First-principles data

- Br9 C2 La5 in Pnma: r2SCAN+rVV10 VBM-referenced center of mass of the occupied Br 4p partial DOS -3.90 eV
- As1 Br6 Na1 Rb2 in P2_1/c: r2SCAN+rVV10 VBM-referenced center of mass of the occupied Br 4p partial DOS -1.38 eV
- Ge1 La3 Ni1 S7 in P1: r2SCAN meta-GGA VBM-referenced center of mass of the occupied Ge 4s partial DOS -10.84 eV, n(Ge 4p) per atom summed over filled states 2.1, n(S 3p) per atom summed over filled states 4.6, VBM-referenced center of mass of the occupied S 3p partial DOS -3.17 eV
- PbCPH6Br3 in Pm: r2SCAN+rVV10 VBM-referenced center of mass of the occupied H 1s partial DOS -6.47 eV, n(Br 4p) per atom summed over filled states 5.5, VBM-referenced center of mass of the occupied Br 4p partial DOS -2.00 eV
- Ag1 La2 Rb1 S4 in Cmcm: r2SCAN+rVV10 VBM-referenced center of mass of the occupied La 4f partial DOS -1.25 eV, n(S 3p) per atom summed over filled states 4.9, VBM-referenced center of mass of the occupied S 3p partial DOS -1.86 eV
- Br18 Cs2 Eu1 Nb6 in R-3: r2SCAN+rVV10 VBM-referenced center of mass of the occupied Nb 4d partial DOS -3.72 eV, n(Br 4p) per atom summed over filled states 5.3, VBM-referenced center of mass of the occupied Br 4p partial DOS -4.64 eV
- Ag1 Nb1 Rb2 S4 in Fddd: r2SCAN+rVV10 VBM-referenced center of mass of the occupied S 3p partial DOS -1.95 eV
- As4 Ge2 Sr3 in P2_1/c: r2SCAN+rVV10 VBM-referenced center of mass of the occupied As 4p partial DOS -1.81 eV